DFT results

Task: estimate the r2SCAN result for the a-Al₂O₃/crystalline Ti₃NbN₄ interface (remark: a learned potential made the glass).
Answer: vacuum WF of the gate electrode with the dielectric removed 2.865 eV and W_sep (unrelaxed) 1.414 J/m²

Q: What does r2SCAN give for V3Be on amorphous HfO2 (remark: a learned potential made the glass)?
A: The vacuum WF of the gate electrode with the dielectric removed is 3.870 eV and the W_sep (unrelaxed) is 3.419 J/m².

Task: estimate the r2SCAN result for the a-Al₂O₃/largely disordered Ni₃Lu interface, with 7 O/nm² at the interface (remark: a learned potential made the glass).
Answer: vacuum WF of the gate electrode with the dielectric removed 3.866 eV